DFT results

Calculations on H in an interstitial position in rooseveltite (BiAsO4) (under the most favorable growth conditions for the defect) with r²SCAN with HSE06 band edges yield a formation energy (EF = Eg/2) of 0.32 eV. Calculations on Dy3NTe3 in P2_1/c, no. 14 with hybrid DFT (HSE06) (remark: 4f levels left out) yield a calculated bandgap energy of 1.7 eV. With DFT (r2SCAN), we obtain for Cu2SrSeS in Cmcm, no. 63 a bulk modulus B0 of 70 GPa. With HSE06+D3(BJ), we obtain for a sheet of PtNiS4 in P2/m (2 layers) a calculated bandgap energy of 0.7 eV. With DFT (r2SCAN), we obtain for Zr3TiZn8 in R3m a volume dependence of the magnetic moment, ∂ln m/∂ln V of 0.53 and a bulk modulus −V(∂P/∂V) of 114 GPa. Calculations on InSbTe4 in C2/m with r²SCAN+rVV10 yield a calculated bandgap energy of 0.0 eV. Calculations on electrons in AuGeAs in C2, no. 5 with r²SCAN + SOC (remark: The undoped crystal's own electrons and holes change the coefficient by 10 μV/K or more up to 10¹⁹ per cm³ at 600 K and up to 10²⁰ at 900 K, and the second set's often at heavier doping and lower temperature too. Those values hang on the gap, and on giving electrons and holes the same relaxation time. r2SCAN usually makes a gap too narrow. HSE06 gives these bands a gap of 0.46 eV) yield a maximum power factor per unit relaxation time (PF/τ) for Seebeck magnitudes ≥ 100 μV/K at 300 K of 13 ×10¹⁰ W/(m K² s). Calculations on KNa7Pb2O7 (potassium sodium lead oxide) in P2_1/c, no. 14 with r²SCAN shifted to the HSE06 gap yield a n (λ = 589 nm, E at 18° to a) of 1.98, a RI at 589 nm (along b) of 1.99 and a refractive index at 589 nm at 18° to the c axis of 2.00. With DFT (PBEsol), we obtain for CdBeZn2S4 in P3m1 an εs of 9. With DFT (r2SCAN), we obtain for defect chalcopyrite Ga2ZnSe4 an electron effective mass m* of 0.18 m_0. Calculations on V_Ca migration in Ca3WO6 (calcium tungsten oxide) in P2_1/c, no. 14 (ion charge: 2, path: the easiest) with HSE06 on a learned potential's paths yield an Em of 0.91 eV. With MACE-MPA-0 (machine-learned potential), we obtain for Ni8CuAu3 in P-6m2 an atomic volume of 13 Å3/atom. Calculations on ordered CdSe0.75Te0.25 in R3m, no. 160 with B3LYP yield a calculated minimum direct band gap of 1.151 eV. With DFT (r2SCAN), we obtain for Ra3RhC3N3 in P6_3/m, no. 176 an atomic volume of 23 Å3/atom. Calculations on WB on c-BN(110) with r²SCAN with HSE06 band edges (remark: this method failed its lab check) yield a Schottky barrier Φn of 3.09 eV and a Schottky barrier Φp of 2.70 eV. With optB88-vdW, we obtain for intermetallic FeCuAl in P4/nmm, no. 129 a DOS near EF (about ±0.2 eV) of 0.449 states/eV per atom, a degree of spin polarisation around EF of -8.07 % and a maximum site-projected spin moment of 2.008 Bohr magnetons. With DFT (r2SCAN), we obtain for UFeAs2 (uranium iron arsenide) in P4/nmm, no. 129 a maximum ρλ over the transport axes of 524 ×10⁻¹⁶ Ω m². With r²SCAN with HSE06 band edges, we obtain for a Si-on-N antisite defect in SrSiN2 in P2_1/c, no. 14 (4e site, x = 0.28, y = 0.73, z = 0.12, in the growth limit that most favours the defect) (remark: further charges may be stable) a charge-state +3 formation energy (EF at the VB maximum) of 1.61 eV, a charge-state +2 formation energy (EF at the VB maximum) of 2.90 eV, a charge-state +1 formation energy (EF at the VB maximum) of 3.41 eV, a charge-state 0 formation energy (EF at the VB maximum) of 4.32 eV and a charge-state -1 formation energy (EF at the VB maximum) of 6.18 eV. Calculations on LaYO3(001) [Pnma] on a HfO2(110) [Fm-3m] substrate with r²SCAN+rVV10 yield a work of separation of 2.64 J m-2, a smallest cross-interface atomic separation of 2.04 Å and an interfacial dipole energy of -1.36 eV. With DFT (r2SCAN), we obtain for orthorhombic MgSiN2 in Pna21 an rms vibrational amplitude of N in the a direction at 298 K of 0.063 Å, a root-mean-square displacement of nitrogen atoms along b at 298 K of 0.060 Å and a √⟨u_c²⟩ of N at 298 K of 0.063 Å. Calculations on As replacing S in DyPS4 in I4_1/acd, no. 142 (at (x, y, z) = (0.09, 0.11, 0.0), Wyckoff 32g) with hybrid DFT (HSE06) (remark: 4f levels left out) yield a trap level Et − Ev (+/3+) of 0.22 eV, a trap depth Ec − Et (+/3+) of 2.99 eV, a trap level Et − Ev (-/+) of 1.71 eV and a trap depth Ec − Et (-/+) of 1.50 eV. With DFT (r2SCAN), we obtain for Cu4P3Te4 in P-1, no. 2 an electron effective mass m* of 0.46 m_0. Calculations on a (131) slab of K2ThS3 (potassium thorium sulfide) in C2/m, no. 12 with r²SCAN+rVV10 yield an E_surf of 0.5 J m-2. Calculations on Sr2FeScO5 (strontium iron scandium oxide) in Pmc2_1, no. 26 with r²SCAN+U yield a highest magnetic moment on any atom of 3.70 Bohr magnetons, a saturation magnetization of 0.00 T and a ferromagnetic stabilization energy relative to the lowest competing magnetic order of -118.5 meV per magnetic atom. With DFT (LDA), we obtain for an intermetallic Y2IrNi(110) slab in Fm-3m, no. 225 (film 11.9 angstroms in thickness) a calculated bandgap energy of 0.0 eV. Calculations on La2Pd8As (lanthanum palladium arsenide) in Amm2, no. 38 with DFT (r2SCAN) yield a rigidity modulus of 37.4 GPa, an elastic modulus of 102 GPa, a Poisson's coefficient ν of 0.36, a D_calc of 9.60 g/cm3, a bulk modulus −V(∂P/∂V) of 125 GPa and a universal anisotropy index A^U of 0.34. With DFT (r2SCAN), we obtain for Sb4O7 in P-1 a band-gap shift per unit pressure of -38.0 meV/GPa, a calculated band gap volume deformation potential of 1.70 eV, a calculated derivative of the smallest direct gap with respect to ln V of 1.29 eV and a bulk modulus −V(∂P/∂V) of 44.8 GPa. With r²SCAN+rVV10, we obtain for PaO2I in Cmcm a band-gap shift per unit pressure of 35.2 meV/GPa, a calculated band gap volume deformation potential of -1.13 eV, a calculated derivative of the smallest direct gap with respect to ln V of -0.04 eV and a bulk modulus −V(∂P/∂V) of 32.1 GPa. With r²SCAN+U, we obtain for Ba4Co6F19 (barium cobalt fluoride) in C2, no. 5 a saturation magnetization of 0.028 T. Calculations on intermetallic Y2Au2Sn in P4/mbm, no. 127 with DFT (r2SCAN) yield a maximum ρλ over the transport axes of 38.8 ×10⁻¹⁶ Ω m². Calculations on PrCsTeBr2 in Pnma, no. 62 with r²SCAN+rVV10 yield a splitting between the lowest and next conduction bands at the conduction band minimum of 0.06 eV, a smallest energy separation to the next band among states near the valence band maximum of 0.00 eV, a smallest principal effective mass of holes of 0.74 m_0, a largest principal effective mass of holes of 5.24 m_0, an abs(Ev↑ − Ev↓) of 0.00 eV and a separation ΔE between the top valence band and the next lower band at the hole band edge of 0.06 eV. Calculations on Al(110) [Fm-3m] on a SrCN2(01-12) [R-3m] substrate, coincidence cell 2 with r²SCAN+rVV10 (remark: this method failed a lab check: work of separation) yield a work of separation of 0.654 J m-2.